defect chalcopyrite zinc thiogallate by HSE06+D3 => formation energy per atom -0.89 eV per atom